HSE run on B2 RuAl (Pm-3m, No. 221) finished: volume of the unit cell (Z = 1) = 26.23 Å³, volume per atom = 13.12 Å³